Simulation summary

We ran r²SCAN on RbBS$_3$ [P2$_1$/c] and found that its shear modulus is 11 GPa and its Young's modulus is 27 GPa.
We ran r²SCAN+U+rVV10 on NaCuPuCl$_6$ [P$\bar{3}$1c] and found that its mean Bader basin volume (Na) is 9.2 Å³, its mean Bader basin volume (Cu) is 12.1 Å³, its mean Bader basin volume (Pu) is 18.1 Å³ and its mean Bader basin volume (Cl) is 30.4 Å³.
We ran PBEsol+D3(BJ) on Hg substituting for In (6-fold site) in In2Ga2S3Te [Pm] (1 in 8) (remark: doubtful: it includes the strain energy of another functional's geometry) and found that its substitution energy is 0.88 eV.
When Cd$_2$Zn$_6$S$_5$Se$_3$ [P3m1] is calculated with r²SCAN, the energy of formation is -0.88 eV/atom.
We ran r²SCAN on the La$_2$Ni$_{17}$ (10$\bar{1}$1) surface [R$\bar{3}$m] and found that its work function is 3.66 eV.
We ran r²SCAN + SOC on positive charge carriers (holes) in KBe$_2$(BO$_3$)F$_2$ [R32] and found that its Seebeck coefficient at 600 K (doping 1e+18 per cm³) is 795 μV/K, its Seebeck coefficient at 600 K (doping 1e+19 per cm³) is 597 μV/K, its Seebeck coefficient at 600 K (doping 1e+20 per cm³) is 398 μV/K and its Seebeck coefficient at 600 K (doping 1e+21 per cm³) is 203 μV/K.
We ran r²SCAN on Y4Ni2Ru [C2/m] and found that its energy of formation is -0.26 eV/atom.
We ran HSE06 on the (N$_\text{Se}$–V$_\text{Se}$) defect complex in cubic ZnSe and found that its net spin moment (charge +1) is 0 μB and its net spin moment (charge -1) is 0 μB.
We ran HSE06 on NaLiCoS$_2$ [Cm] and found that its shear modulus (Hill average) is 25.10 GPa, its Young's modulus (Hill average) is 62.95 GPa, its largest spin moment on one atom is 2.576 μB, its Poisson's ratio (Hill average) is 0.254, its longitudinal speed of sound in a polycrystal is 5.221 km/s and its transverse speed of sound in a polycrystal is 2.998 km/s.
We ran r²SCAN on a neutral Zn vacancy (site 3 of 3) in Ca2Zn4InGa3 [P-4m2] (30-atom cell) and found that its density of states within about 0.4 eV of the Fermi level is 0.352 states/eV per atom.
When SrRhF6 [R-3] is calculated with r²SCAN shifted to the HSE06 gap, the refractive index at long wavelengths is 1.75, the electronic permittivity is 3.06, the birefringence at long wavelengths is 0.118, the birefringence at 589 nm is 0.208 and the onset of direct absorption at 1 per μm is 2.32 eV.
When CdBeSe$_2$ [Cm] (at a temperature of 300 K) is calculated with r²SCAN, the frequency below which heat is carried in 100 nm grains (50%) is 51 cm-1 and the frequency below which heat is carried in 100 nm grains (90%) is 139 cm-1.
When CaRh$_6$Sb$_4$ [P$\bar{6}$m2] is calculated with r²SCAN, the interband ε2 (3 eV) is 12 and the interband ε2 (5 eV) is 7.9.
When Cs$_3$La$_2$YSe$_6$ [C2/m] is calculated with r²SCAN+rVV10, the mean electron mass is 0.55 m_e.
We ran r²SCAN with HSE06 band edges on a V$_\text{Se}$ center in CuBeGaSe$_3$ [Cm] (position 2a, x/a = 0.49, y/b = 0, z/c = 0.73) and found that its zero phonon line (hole capture at charge -1) is 1.23 eV, its relaxation energy (hole capture at charge -1) is 0.35 eV, its mean phonon energy (hole capture at charge -1) is 24 meV, its emission peak if radiative (hole capture at charge -1) is 0.88 eV and its emission width at 300 K (hole capture at charge -1) is 0.33 eV.
We ran PBEsol on MnRuBi$_4$ [P2/m] and found that its density of states within about 0.4 eV of the Fermi level is 0.622 states/eV per atom, its spin polarisation near the Fermi level is -31.83 % and its largest spin moment on one atom is 2.683 μB.
When Na$_2$Pb(SeO$_4$)$_2$ [R$\bar{3}$m] is calculated with r²SCAN, the volume is 13.7 Å³/atom.
When C$_{10}$H$_8$Br$_2$CdN$_2$ [C2/c] is calculated with r²SCAN+rVV10, the field gradient Vzz (Br) is -14.4 ×10²¹ V/m², the field gradient's asymmetry (Br) is 0.66, the quadrupole coupling size (Br) is 107 MHz and the highest NQR line (Br) is 57.3 MHz.
When V$_2$Mo$_7$ [P$\bar{3}$m1] is calculated with r²SCAN, the volume is 15.1 Å³/atom.
When La$_2$NiAl$_{10}$ [I4/mmm] is calculated with r²SCAN, the absorption of a small sphere in water (400 to 700 nm) is 11 μm²/μm³ and the absorption of a small sphere in water (700 to 1350 nm) is 3.8 μm²/μm³.
We ran r²SCAN on Ni4B3 [C2/c] and found that its colour CIELAB (L*) is 78, its colour CIELAB (a*) is 0.00, its colour CIELAB (b*) is 4 and its colour CIELAB (C*) is 4.
When K$_4$UO$_5$ [P$\bar{1}$] is calculated with r²SCAN, the mean Bader charge (K) is 0.83 e, the mean Bader charge (U) is 2.89 e and the mean Bader charge (O) is -1.24 e.
We ran r²SCAN+rVV10 with HSE06 band edges on S vacancy in Ag2SnSeS2 [Cmc21] (in the growth that favours it most) (remark: further charges may be stable) and found that its formation energy with Fermi level in mid gap is 0.84 eV.
When Zn$_4$AsNBr$_2$ [I$\bar{4}$] is calculated with r²SCAN, the mean electron mass is 0.18 m_e.